Compound, Symmetry, Functional, Remark, Total spin moment [μB per formula unit]
Mg8Hg8Zn16OS31, Cm, r2SCANh, -, 0.00
orthorhombic cesium perrhenate, "Pnma, orthorhombic", PBE0, -, 0.00
cubic lead(IV) sulfide, "Pa-3, cubic", rev-vdW-DF2, -, 0.00
cubic K2UTcO6, "Fm-3m, cubic", r2SCAN, -, 0.00
monoclinic Fe2Au6Ni, "C2/m, monoclinic", r2SCAN, another spin order may be lower, 7.53
KNaSi2, I41/acd, r2SCAN, -, 0.00
tetragonal MgCu3Al4Sn, "I-4m2, tetragonal", r2SCAN, -, 0.00
orthorhombic WCo2, "Immm, orthorhombic", PBEsol, another spin order may be lower, 0.80